orthorhombic K2AgSb (Cmcm) was studied in r2SCAN, of the electrons alone, at long wavelengths, where its linear birefringence equals 0.533 and its refractive index equals 2.560.
Within rev-vdW-DF2, monoclinic W3Ag (P2/m) is found to have a mean density of states in a window of roughly ±0.2 eV centred on EF of 0.641 states/eV per atom.
Within r2SCAN+U, triclinic KCr2F6 (P-1) is found to have a volumetric mass density of 3.19 g/cc and an energy relative to competing phases of 10 meV atom⁻¹.
Within HSE06, hexagonal CsAlF4 (P-62m) is found to have a computed minimum direct band gap of 9.22 eV, a volumetric mass density of 3.97 g/cc and an energy relative to competing phases of -10 meV atom⁻¹.
CsBrF6 (P63mc) was studied in PBE, where its volumetric mass density equals 1.80 g/cc, its energy relative to competing phases equals 33 meV atom⁻¹ and its atomisation energy per atom equals 2.64 eV atom⁻¹.
Within r2SCAN, cubic Gd2RhPt (Fm-3m) is found to have a net magnetization of 3.6 μ_B/atom.
Within r2SCAN, beta-cobalt aluminide (+1.5% biaxial strain in the (111) plane) is found to have a mean density of states in a window of roughly ±0.2 eV centred on EF of 0.375 states/eV per atom, an average vF of 3.126 10⁵ m/s, a free-carrier plasma energy averaged over all directions of 3.699 eV, a Drude ħω_p (ab-plane component) of 3.705 eV, a free-carrier plasma energy in the c direction of 3.686 eV and a ρ0λ averaged over transport directions of 20.16 10⁻¹⁶ Ω m².
MgLiBi (F-43m) was studied in PBEsol (remark: without LO-TO splitting), where its highest Γ-point phonon frequency equals 369 1/cm.
A neutral O vacancy in Ta9O21(AsO4) (I-4) was studied in r2SCAN, where its ΔM_tot per vacancy equals 0.00 μB.
monoclinic RaNiSi (C2/m) was studied in r2SCAN, where its E_form equals -0.4 eV atom⁻¹.
tetragonal CsSrOs4P4 (P4/mmm) was studied in PET-OMAD, quasi-harmonic to first order (on a structure that the potential relaxed and DFT didn't), where its average linear thermal expansion coefficient at 300 K (machine-learning potential) equals 15.8 ppm/°C, its Grüneisen γ (300 K, ML potential) equals 1.34, its linear thermal expansion coefficient along the a axis at 300 K from a machine-learning potential equals 0.7 ppm/°C, its b-axis CTE at 300 K (ML potential) equals 0.7 ppm/°C and its MLIP-predicted c-axis CTE at 300 K equals 46.1 ppm/°C.
Within SevenNet-l3i5 (machine-learned potential), monoclinic PtPd2RuSi4 (Pm) is found to have a bulk elastic modulus of 171 GPa.
Within r2SCAN, monoclinic ThPaPt2 (P21/c) is found to have a volumetric mass density of 15.16 g/cc, an energy relative to competing phases of 33 meV atom⁻¹, an atomisation energy per atom of 7.03 eV atom⁻¹ and a total DOS at the Fermi energy of 0.95 per eV per atom.
Within HSE06, monoclinic KGeIF2 (P21/m) is found to have a computed minimum direct band gap of 4.06 eV.
Within r2SCAN, cubic CeRh3B (Pm-3m) (remark: the magnetic order is undecided) is found to have a maximum local magnetic moment of 0.30 μB, a magnetization of 0.03 T, an unsigned degree of spin polarisation at EF of 87 % and an energy advantage of parallel spin alignment over the best alternative arrangement of 3 meV per magnetic atom.
Within rev-vdW-DF2, hexagonal hafnium tribromide (HfBr3) (P63/mcm) is found to have a volumetric mass density of 5.76 g/cc, an energy relative to competing phases of 10 meV atom⁻¹ and a total DOS at the Fermi energy of 0.47 per eV per atom.